With rev-vdW-DF2, we obtain for LaAlCl6 (#5) (on the lattice of YAlCl6) a theoretical min. direct gap of 4.372 eV.